Simulation summary

* ZnSiPAs (space group Cc, no. 9): TASK me* 0.35 mₑ
* GaAl2PAs2 (space group Imm2, no. 44): rev-vdW-DF2 (remark: doubtful) me* 0.21 mₑ
* MgV2O2F6 (space group P1): r²SCAN+U me* 3.60 mₑ
* HgKRb2F5 (space group Immm, no. 71): r2SCAN me* 0.69 mₑ
* PdCs2H2 (space group I4/mmm, no. 139): r²SCAN+rVV10 me* 0.40 mₑ
* La3YO6 (space group R-3): r2SCAN me* 0.63 mₑ
* GaAlRb2S4 (space group C2, no. 5): LDA (remark: doubtful: this method may have relaxed the cell to another structure than the given one) me* 0.36 mₑ
* α-Bi2O5Se (space group Aem2, no. 39): r²SCAN+rVV10 me* 0.83 mₑ
* C18H10Cl2O2S2 (space group P-1): rVV10 (remark: doubtful) me* 5.05 mₑ
* C6H24Br2N4O2 (space group P21/c, no. 14): r²SCAN+rVV10 me* 0.96 mₑ
* Ge3PO4F3 (space group P1): PBEsol (remark: doubtful) me* 1.34 mₑ
* V2LuRb3O8 (space group P-3m1, no. 164): r2SCAN me* 1.70 mₑ
* MgCd3Te4 (space group P-43m): HLE17 me* 0.15 mₑ
* CaY2GeO6 (space group R-3): r²SCAN+rVV10 me* 0.55 mₑ
* barium zinc orthosilicate (BaZnSiO4) (space group P63, no. 173): r2SCAN me* 0.46 mₑ
* trimagnesium diarsenide (Mg3As2) (space group P42/nmc, no. 137): r2SCAN me* 0.33 mₑ
* Sb2SSe2 (space group R3m, no. 160), atomically thin sheet, N = 2 layers: TASK me* 0.17 mₑ
* Tm5ErN6 (space group C2/m, no. 12): r2SCAN me* 0.20 mₑ
* MnSiS4 (space group C2/m): r²SCAN+rVV10 me* 0.74 mₑ
* C6FCl2N3O6 (space group C2, no. 5), at a pressure of 1.5 GPa: rVV10 me* 3.39 mₑ
* FeTcTiSb (space group F-43m, no. 216): r2SCAN me* 1.30 mₑ
* Ba3Se2Te (space group P-3m1, no. 164): TM me* 0.40 mₑ
* Pb2GeF8 (space group C2/m, no. 12): r2SCAN me* 0.81 mₑ
* Al3PAs2 (space group Imm2, no. 44): r2SCAN (remark: doubtful) me* 0.32 mₑ